Formula  Symmetry  Theory  Result
rhombohedral SrLaO(OH)Se  R-3m  optB86b-vdW  conventional cell volume (hexagonal axes, Z = 6) 676.4 Å³
teepleite (Na2H4BO4Cl)  -  HSE06  conventional cell volume 255.3 Å³; number of formula units Z 2
Li2PbSnS2Se2  C2  PBEsol  conventional cell volume 373.0 Å³; number of formula units Z 2
trigonal ZrSnS2Se2  P3m1  rev-vdW-DF2  conventional cell volume (Z = 2) 290.8 Å³
rock-salt HgS  Fm-3m  OFR2  conventional cell volume (Z = 4) 165.5 Å³
C15 TaCo2  Fd-3m  r²SCAN+rVV10  conventional cell volume 305.2 Å³; number of formula units Z 8; volume per atom 12.72 Å³
tetragonal Mo2Pd3  I4/mmm  r2SCAN  conventional cell volume (Z = 2) 150.1 Å³
monoclinic BiVO2(SeO3)2  P2_1/c  optB88-vdW  conventional cell volume (Z = 8) 1336 Å³; volume per atom 13.92 Å³
cubic Sc6AlFeO2  Fm-3m  PBEsol  conventional cell volume (40 atoms) 645.6 Å³; volume per atom 16.14 Å³
trigonal LaHfNbO6  P312  r2SCAN  conventional cell volume 128.2 Å³; number of formula units Z 1; volume per atom 14.24 Å³
hexagonal La3CuTiS7  P6_3  r2SCAN  conventional cell volume (Z = 2) 554.5 Å³
tetragonal Sr4BiTeSBr  I-4m2  rev-vdW-DF2  conventional cell volume 558.2 Å³; number of formula units Z 2
TiW3Re4  Im-3m  r2SCAN  conventional cell volume 244.0 Å³; number of atoms in the cell 16
hexagonal Nd3Ga3Ge2O10S3  P-62c  revPBE+D3  conventional cell volume (42 atoms) 646.4 Å³
monoclinic SiGe  P2_1  PBEsol  conventional cell volume 228.2 Å³; number of formula units Z 6
SrRuO3  I4/mcm  SevenNet-0 (machine-learned potential)  conventional cell volume (20 atoms) 250.9 Å³
rhombohedral Na5HCl4  R-3m  r2SCAN  conventional cell volume (hexagonal axes, 30 atoms) 614.8 Å³
monoclinic AsTeI  Pc  r²SCAN+rVV10  conventional cell volume 199.9 Å³; number of atoms in the cell 6
tetragonal HfMoAl6  P4/mmm  r2SCAN  conventional cell volume 126.6 Å³; number of atoms in the cell 8
Heusler MnNi2Sb  -  PBEsol  conventional cell volume (Z = 4) 212.3 Å³
orthorhombic K2AlBiH2  Imm2  r2SCAN  conventional cell volume (Z = 2) 304.9 Å³; volume per atom 25.41 Å³
tetragonal VSiP  P4/nmm  LDA  conventional cell volume (6 atoms) 76.14 Å³; volume per atom 12.69 Å³
tetragonal Ti5Ru  P4/mmm  PET-OMat-S (machine-learned potential)  conventional cell volume 98.55 Å³; number of formula units Z 1
orthorhombic Cr2B  Fddd  PET-OMat-S (machine-learned potential)  conventional cell volume (Z = 16) 452.4 Å³
trigonal Cd5SnS2Se4  P3m1  PET-OMat-S (machine-learned potential)  conventional cell volume 358.4 Å³; number of atoms in the cell 12
alpha-UO3  P-3m1  r2SCAN  conventional cell volume 51.16 Å³; number of formula units Z 1
Sc3Au2Zn  P4/mmm  PBEsol  conventional cell volume (Z = 1) 111.4 Å³
cubic NbRhPb  F-43m  r2SCAN  conventional cell volume 244.4 Å³; number of formula units Z 4
tetragonal SrAl4  I4/mmm  PET-OMat-S (machine-learned potential)  conventional cell volume 223.3 Å³; number of formula units Z 2; volume per atom 22.33 Å³
Heusler LiAg2In  -  PBEsol  conventional cell volume 275.4 Å³; number of atoms in the cell 16; volume per atom 17.21 Å³
cubic RuZn6  Fm-3m  r2SCAN  conventional cell volume 416.6 Å³; number of formula units Z 4; volume per atom 14.88 Å³
alpha-AgGaO2  R-3m  HSE06  conventional cell volume (hexagonal axes, 12 atoms) 144.4 Å³